compound	symmetry	functional	direct absorption at 589 nm [per μm]	efficiency of an ideal solar cell 0.5 μm thick by direct absorption [%]
half-Heusler ZrIrAs	F-43m	r²SCAN shifted to the HSE06 gap	7.9	29.9
Mo4InSe8	F-43m	r²SCAN shifted to the HSE06 gap	9.6	22.1
AuSr2P	Fm-3m	r²SCAN shifted to the HSE06 gap + SOC	48	25.9
FeBiSr2O6	Fm-3m	r²SCAN+U shifted to the HSE06 gap	0.30	10.5